Computed values

SrTiO3/NaSb0.75Ta0.25O3 grown on NaSb0.75Ta0.25O3(001) by a dielectric-dependent hybrid + spin-orbit coupling (remark: this method failed a lab check: barrier for electrons) => electron barrier from the first layer into the second 0.034 eV
Mn4Co5 in No. 139 by hybrid DFT (HSE06) => computed band gap 0.00 eV
SrGe6N8 in No. 44 by DFT (r2SCAN) (remark: signs depend on the cell's orientation) => ions' part of the Pockels coefficient (r23) -1.99 pm/V, ions' part of the Pockels coefficient (r13) -2.22 pm/V, ions' part of the Pockels coefficient (r42) -0.76 pm/V, ions' part of the Pockels coefficient (r33) -0.99 pm/V, ions' part of the Pockels coefficient (r51) 0.30 pm/V
melt-quenched amorphous GaGeAsSe (atomic ratio Ga:Ge:As:Se = 6:14:18:62) by r2SCAN+rVV10 (remark: a learned potential made the glass) => harmonic heat capacity (500 K) 0.318 J/(g K), harmonic heat capacity (600 K) 0.320 J/(g K)
Na6WP4 in No. 186 by derived from AMSET without the carriers' screening of phonons (r2SCAN's bands fitted to HSE06's, with spin-orbit coupling), and from the phonons' Boltzmann equation (r2SCAN) => peak figure of merit with holes at 600 K for the lattice scaled from 300 K 0.249
MgCo4Sn6 in I-42m by DFT (r2SCAN) => field gradient Vzz (Mg) 1.02 ×10²¹ V/m², field gradient's asymmetry (Mg) 0.00, quadrupole coupling size (Mg) 4.92 MHz, highest NQR line (Mg) 1.47 MHz, field gradient Vzz (Co) -2.49 ×10²¹ V/m², field gradient's asymmetry (Co) 0.37
calcium metavanadate (CaV2O6) in No. 12, temperature: 300 by Boltzmann equation in the hybrid HSE06 => mean lattice thermal conductivity at 300 K by the Boltzmann equation in HSE06 3.35 W/(m K), lattice thermal conductivity in its worst direction at 300 K by the Boltzmann equation in HSE06 1.80 W/(m K), ratio of the best direction's lattice thermal conductivity to the worst's at 300 K by the Boltzmann equation in HSE06 3.00, mean width of the phonons, as a share of their frequency, at 300 K by the Boltzmann equation in HSE06 4.27 %, share of the lattice thermal conductivity that is tunnelling between modes at 300 K by the Boltzmann equation in HSE06 13.05 %
Ga2(SeO4)3 in R-3 by r2SCAN shifted to the HSE06 gap => refractive index at long wavelengths 1.74, electronic permittivity 3.01, refractive index at 589 nm 1.76, birefringence at long wavelengths 0.003, birefringence at 589 nm 0.003, Abbe number 45
Rb3Na2NpO6 in No. 12 by DFT (r2SCAN) => energy of formation -2.18 eV per atom
CuFeAlO4 in No. 91 by r2SCAN+U => rms displacement at 298 K (O, c) 0.072 Å, rms displacement at 298 K (O, perpendicular to c) 0.068 Å
melt-quenched amorphous Si–Ge–O (21 at.% Si, 12.3 at.% Ge and 66.7 at.% O) by r2SCAN+rVV10 (remark: a learned potential made the glass) => density 2.786 g/cm³, Young's modulus 61.210 GPa, mean coordination of the cations 4.020, mean bond length 1.667 Å, formation energy -2.505 eV/atom
La2PdCu3Al4 in No. 115 by DFT (r2SCAN) => mean Bader charge (La) 1.49 e, mean Bader charge (Pd) -1.91 e, mean Bader charge (Cu) -1.70 e, mean Bader charge (Al) 1.00 e